DFT results

Compound & Symmetry & Theory & Net moment [μB/formula unit] \\
\hline
cubic BiWO3 & Pm-3m & GGA-PBEsol & 0.00 \\